Computed values

rhombohedral AlNb3(PO4)6 (R3, rhombohedral), electrons; r²SCAN + spin-orbit coupling (remark: The electrons are so heavy that they may hop rather than move in bands, which the calculation assumes); Seebeck coefficient at 600 K (doping 1e+18 per cm³): -770 μV/K; Seebeck coefficient at 600 K (doping 1e+19 per cm³): -572 μV/K; Seebeck coefficient at 600 K (doping 1e+20 per cm³): -374 μV/K; Seebeck coefficient at 600 K (doping 1e+21 per cm³): -176 μV/K
Mg(0001) on B-ended HfB2(0001) (aluminium diboride structure); r²SCAN+rVV10; work of separation: 4.02 J/m²; work of adhesion (at most twice the metal's surface energy): 1.33 J/m²; contact angle: 0 degrees; spacing: 1.71 Å
tetragonal Na2CaNbF8 (I-4m2, tetragonal); DFT-r2SCAN; calculated least direct gap: 0.58 eV
Ta2O5(110) covered by CoSi2(111); r²SCAN+rVV10; shortest distance across: 1.72 Å; interface dipole: 1.13 eV
trigonal Hg2Tl7 (P-3m1, trigonal); DFT-r2SCAN; wavelength (dip in reflectance): 410 nm; reflectance (dip in reflectance): 56 %
SrLi2PtPb (I4mm); DFT-PBEsol; density of states within about 0.2 eV of the Fermi level: 0.399 states/eV per atom; shear modulus (Hill average): 19.62 GPa; Young's modulus (Hill average): 50.23 GPa; elastic constant C11: 52.77 GPa; elastic constant C12: 29.35 GPa; elastic constant C13: 31.10 GPa
rhombohedral Mg6Ga5N (R-3c, rhombohedral); DFT-r2SCAN; plasma frequency: 3.00 eV; rms Fermi velocity: 4.96 ×10⁵ m/s; resistivity times mean free path: 29.6 ×10⁻¹⁶ Ω m²; lowest plasma frequency: 2.76 eV; highest plasma frequency: 3.44 eV; resistivity times mean free path along best axis: 25.5 ×10⁻¹⁶ Ω m²
orthorhombic CaAg2SnSe4 (I222, orthorhombic); r²SCAN+rVV10 and r²SCAN; mean electronic permittivity: 7.57
orthorhombic Ca2Pd2Ge (Fdd2, orthorhombic), (010) facet, terminated by a half-occupied layer of Ge, with Ca beneath; DFT-r2SCAN; tensile surface stress averaged over directions: 1.1 N/m
pyroxene CaNiGe2O6; r²SCAN+U; shear modulus: 55 GPa; Young's modulus: 143 GPa
monoclinic Rb2Ag4S3 (C2/m, monoclinic), Cd incorporated on the Ag sublattice, 4i site at (0.49, 0, 0.63), under the growth conditions most favorable for the defect; r²SCAN with HSE06 band edges; formation energy with Fermi level at valence band top (charge +1): 0.09 eV; formation energy with Fermi level at valence band top (charge 0): 1.00 eV
SrCaMgAsP (Cmc21), electrons; r²SCAN + spin-orbit coupling; highest power factor over relaxation time (300 K): 3.9 ×10¹⁰ W/(m K² s); highest power factor over relaxation time (600 K): 12 ×10¹⁰ W/(m K² s); highest power factor over relaxation time (900 K): 24 ×10¹⁰ W/(m K² s)
orthorhombic Zn3Cd2In2S8 (F222, orthorhombic); PET-OMAD-S (machine-learned potential); shear modulus (Hill average): 21.71 GPa; Young's modulus (Hill average): 57.06 GPa; highest zone-centre vibration of the computed cell: 325.2 cm⁻¹; energy of mixing from Zn5In2S8 and Cd5In2S8 in the I-4m2 structure: 6.320 meV/atom; Poisson's ratio (Hill average): 0.314; longitudinal speed of sound in a polycrystal: 4.244 km/s
MgSiO3 post-perovskite, uniaxial strain ε = +1.2% along [100]; CHGNet 0.3.0 (machine-learned potential); energy relative to the unstrained cell: 1.241 meV/atom; uniaxial stress, positive in tension: 4.043 GPa
hexagonal InAlO3 (P6_3/mmc, hexagonal), Al-on-In antisite, under the most favorable growth conditions for the defect; r²SCAN with HSE06 band edges; formation energy with Fermi level at valence band top (charge 0): 0.37 eV
FeAs2(101) on an InP(100) substrate; r²SCAN+rVV10 with HSE06 band edges; valence offset (film less substrate): 0.44 eV; conduction offset (film less substrate): 0.38 eV
orthorhombic BeCdO2 (Pmc2_1, orthorhombic); RPA@r²SCAN; energy relative to the Pmn21 structure: -24.91 meV/atom
orthorhombic BeSiAsP (I2_12_12_1, orthorhombic), holes; HSE06 + spin-orbit coupling; highest power factor over relaxation time (300 K): 12 ×10¹⁰ W/(m K² s); highest power factor over relaxation time (600 K): 39 ×10¹⁰ W/(m K² s); highest power factor over relaxation time (900 K): 75 ×10¹⁰ W/(m K² s)
rhombohedral NaSr2InI6 (R3, rhombohedral); r²SCAN+rVV10; formation energy: -1.52 eV/atom
orthorhombic Y5Sn11 (Immm, orthorhombic); DFT-r2SCAN; width of hyperbolic range: 0.00 eV; mean interband ε2 from 800 to 2500 nm: 50
ZrTiBr4 (Cm); r²SCAN+U+rVV10; electrons per atom (filled shells, Zr 4d): 2.9; band centre from the valence band top (filled shells, Zr 4d): -3.06 eV; electrons per atom (filled shells, Ti 3d): 2.8; band centre from the valence band top (filled shells, Ti 3d): -1.84 eV; electrons per atom (filled shells, Br 4p): 5.3; band centre from the valence band top (filled shells, Br 4p): -4.83 eV
Li3NiOF3 (P4/mmm); r²SCAN+U; mean Bader basin volume (Li): 2.8 Å³; mean Bader basin volume (Ni): 8.5 Å³; mean Bader basin volume (O): 11.7 Å³; mean Bader basin volume (F): 13.0 Å³
NbRh2Pt6 (C2/m); DFT-r2SCAN; sizes of spin moments (with spin-orbit coupling, Rh): 0.00 μB; net spin moment (with spin-orbit coupling): 0.00 μB per formula unit
CoNi2, (001) film, around 10 Å in thickness; DFT-PBEsol; lattice constant a: 3.475 Å; lattice constant b: 3.475 Å; mean distance to the nearest neighbour: 2.403 Å; height between the outermost atoms: 8.584 Å
triclinic AlIn2Se3 (P1, triclinic), uniaxial strain ε = +1.2% along [010]; evGW0@r²SCAN; calculated band gap: 2.09 eV
monoclinic Pd2AlSn (P2_1/c, monoclinic), superlattice with 2/2 periodicity; MACE-MPA-0 (machine-learned potential); bulk modulus: 95 GPa
PtAsP (P213); DFT-r2SCAN (remark: signs depend on the cell's orientation); piezoelectric stress coefficient (e14): 0.00 C/m²
orthorhombic YNi2Al (Pmma, orthorhombic); DFT-r2SCAN; interband ε2 (3 eV): 11; interband ε2 (5 eV): 7.2
rhombohedral Sr3Pt2 (R-3, rhombohedral); r²SCAN+rVV10; shear modulus: 19 GPa; Young's modulus: 49 GPa
rhombohedral Pd3In2Sn3 (R-3m, rhombohedral); HISS (remark: without LO-TO splitting); highest zone-center phonon frequency: 238 cm-1
zinc-blende ZnTe; GW (G₀W₀@r²SCAN); calculated least direct gap: 2.64 eV; quasiparticle weight at valence top: 0.78; quasiparticle weight at conduction bottom: 0.80; calculated band gap with spin-orbit coupling: 2.37 eV; calculated least direct gap with spin-orbit coupling: 2.37 eV; vs experiment: band gap = 2.3 eV (bulk), band gap = 2.25 eV (cubic, 300 K)
Dy3WO6(BO3) (P63), at 300 K; DFT-r2SCAN; lattice thermal conductivity: 2.7 W/(m K); isotopically pure lattice thermal conductivity: 2.7 W/(m K); lattice thermal conductivity in 100 nm grains: 2.0 W/(m K); lattice thermal diffusivity: 1.0 mm²/s; isochoric heat capacity: 2.55 MJ/(m³ K); heat capacity weighted anharmonic linewidth percent of frequency: 2.6